Calculated properties

formula  symmetry  functional  remark  result
InCo₅Sr₅  P6̄m2  DFT (PBE)  -  unit cell volume (Z = 1) 284.9 Å³
Pd₆ScSi₄  P6̄m2  DFT (LDA)  -  unit cell volume 158.0 Å³; number of atoms in the cell 11
Sb₂O₅  C2/c  DFT (PBEsol)  -  unit cell volume (28 atoms) 328.0 Å³
Ni5In  Cmmm  DFT (PBEsol)  -  unit cell volume (Z = 2) 141.0 Å³; volume per atom 11.75 Å³
elpasolite CrKRb₂F₆  -  r2SCAN+U  -  unit cell volume (40 atoms) 684.4 Å³
GaBAs₂  R3m  DFT (PBEsol)  -  unit cell volume (hexagonal axes, 12 atoms) 215.1 Å³
ordered V₆MoSi₀.₅Ge₀.₅  Fm3̄  DFT (r2SCAN)  -  unit cell volume 867.6 Å³; number of atoms in the cell 64; volume per atom 13.56 Å³
MgSiAs₂  C222  DFT (r2SCAN)  -  unit cell volume (Z = 6) 559.9 Å³
YVO4  I41/amd  PBE0  -  unit cell volume (Z = 4) 317.5 Å³
GaPd₅Zr  P4/mmm  HISS  -  unit cell volume (Z = 1) 111.9 Å³
SnFeTi  F4̄3m  DFT (PBE)  -  unit cell volume (Z = 4) 220.1 Å³; volume per atom 18.34 Å³
La₂SiBr₂  R3̄m  rVV10  -  unit cell volume (hexagonal axes) 502.6 Å³; number of atoms in the cell 15
Pd₂Ta  Immm  PET-MAD-S 1.6 (machine-learned potential)  -  unit cell volume 92.97 Å³; number of formula units Z 2
NaScS₂  R3̄m  DFT (r2SCAN)  -  unit cell volume (hexagonal axes) 298.4 Å³; number of formula units Z 3
Hf3SnO8  P-4m2  DFT (PBEsol)  -  unit cell volume 131.9 Å³; number of atoms in the cell 12
Na3PSe3  P213  DFT (PBE)  -  unit cell volume 719.5 Å³; number of formula units Z 4
VSb4  C2/c  PET-OMat-S (machine-learned potential)  -  unit cell volume 546.8 Å³; number of formula units Z 4
Na₂SO₃  P2₁/c  DFT (PBEsol)  -  unit cell volume (24 atoms) 316.9 Å³
AlInSi  F4̄3m  DFT (PBEsol)  -  unit cell volume (12 atoms) 258.8 Å³
In2Ga4P3Sb3  P3m1  r2SCAN+SOC  -  unit cell volume 315.5 Å³; number of atoms in the cell 12; volume per atom 26.29 Å³
MnFe₂  Cmcm  DFT (r2SCAN)  -  unit cell volume (12 atoms) 121.0 Å³
Ga₃CuSc₄  R3̄m  DFT (r2SCAN)  -  unit cell volume (hexagonal axes, Z = 3) 438.7 Å³; volume per atom 18.28 Å³
AlLaGe  I4₁md  PET-MAD-S 1.6 (machine-learned potential)  -  unit cell volume 284.9 Å³; number of formula units Z 4
Nb₅TiC₄  C2/m  DFT (r2SCAN)  -  unit cell volume 255.4 Å³; number of atoms in the cell 20; volume per atom 12.77 Å³
Ni₅Rh₄  I4/mmm  SevenNet-0 (machine-learned potential)  -  unit cell volume 225.7 Å³; number of atoms in the cell 18; volume per atom 12.54 Å³
Nb3Al3Si2C4  P-3m1  DFT (r2SCAN)  -  unit cell volume 148.7 Å³; number of atoms in the cell 12
ordered Cd₀.₅Zn₀.₅Sb  P2₁2₁2₁  r2SCAN+rVV10  -  unit cell volume 422.4 Å³; number of atoms in the cell 16; volume per atom 26.40 Å³
ordered Zr₀.₆Ti₀.₄O  C2/m  DFT (PBEsol)  -  unit cell volume (20 atoms) 245.2 Å³
ZnHg₂MgCd₂S₆  Cm  WC  -  unit cell volume 577.9 Å³; number of atoms in the cell 24; volume per atom 24.08 Å³
VTiCa₂O₆  P4/mmm  DFT (PBEsol)  doubtful  unit cell volume (10 atoms) 109.9 Å³
ZrCu  P4/nmm  AM05  -  unit cell volume 66.97 Å³; number of formula units Z 2
In₂LaNaBr₆  R3  r2SCAN+rVV10  -  unit cell volume (hexagonal axes) 1058 Å³; number of atoms in the cell 30; volume per atom 35.25 Å³